Calculated properties

Rh4Zn3Sb (space group I4/mmm)
functional: PET-OMAD-S (machine-learned potential)
unit-cell volume (16 atoms): 222.6 Å³

LaZrSn (space group I4/mmm)
functional: DFT (r2SCAN)
cell volume (Z = 4): 352.7 Å³
volume per atom: 29.39 Å³

NaHg2GaO4 (space group I-42m)
functional: DFT (PBEsol)
unit-cell volume (Z = 2): 244.7 Å³

Al4B2N2As3P (space group P1)
functional: hybrid DFT (HSE06)
unit cell volume (12 atoms): 177.3 Å³

La4Pt3Zn (space group Pmm2)
functional: PET-OMat-S (machine-learned potential)
cell volume: 208.5 Å³
number of formula units Z: 1
volume per atom: 26.06 Å³

YCo3 (space group Cmcm)
functional: DFT (r2SCAN)
unit-cell volume: 250.2 Å³
number of atoms in the cell: 16

PdBe16Sn15As32 (space group P-4)
functional: DFT (r2SCAN)
volume of the conventional unit cell (64 atoms): 1410 Å³

C40 titanium disilicide (space group P6222)
functional: DFT (PBEsol)
unit cell volume (9 atoms): 124.4 Å³
volume per atom: 13.83 Å³

Mo2IrB2 (space group P4/mbm)
functional: DFT (r2SCAN)
unit cell volume: 112.4 Å³
number of formula units Z: 2
volume per atom: 11.24 Å³

Ga3InN4 (space group R3m)
functional: DFT (PBEsol)
volume of the unit cell (hexagonal axes, 24 atoms): 296.7 Å³
volume per atom: 12.36 Å³

CsI (space group Fm-3m)
functional: PBE+D3(BJ)
cell volume V: 460.1 Å³
number of atoms in the cell: 8

SrAgAs (space group P-6m2)
functional: DFT (r2SCAN)
cell volume: 76.02 Å³
number of atoms in the cell: 3
volume per atom: 25.34 Å³

Al2Si2O7 (space group C2/m)
functional: DFT (r2SCAN)
unit cell volume (22 atoms): 215.1 Å³
volume per atom: 9.775 Å³

cubic perovskite BaMoO3 (space group Pm-3m)
functional: DFT (r2SCAN)
unit cell volume: 66.65 Å³
number of formula units Z: 1

SrMgAl4C4 (space group P2/m)
functional: DFT (r2SCAN)
volume of the unit cell: 129.5 Å³
number of formula units Z: 1

Ca6SnO8 (space group Fm-3m)
functional: hybrid DFT (HSE06)
unit cell volume: 864.0 Å³
number of atoms in the cell: 60

rock-salt indium monotelluride
functional: DFT (PBEsol)
volume of the unit cell: 233.6 Å³
number of atoms in the cell: 8

rock-salt lead selenide
functional: DFT (r2SCAN)
cell volume V: 234.9 Å³
number of formula units Z: 4

NaTlCdSe2 (space group C2/m)
functional: DFT (PBEsol)
unit cell volume (20 atoms): 551.6 Å³

NaTl2Bi (space group P4/mmm)
functional: DFT (r2SCAN)
volume of the conventional unit cell: 117.3 Å³
number of formula units Z: 1
volume per atom: 29.32 Å³

antiperovskite Na3TeH
functional: PET-MAD-S 1.6 (machine-learned potential)
cell volume (5 atoms): 104.0 Å³

MgCdZnSe3 (space group P63mc)
functional: DFT (r2SCAN)
cell volume: 311.2 Å³
number of formula units Z: 2

CaPd2Sn (space group P63/mmc)
functional: DFT (PBEsol)
conventional cell volume: 161.1 Å³
number of formula units Z: 2

lead titanate (space group Amm2)
functional: DFT (PBE)
cell volume: 129.8 Å³
number of atoms in the cell: 10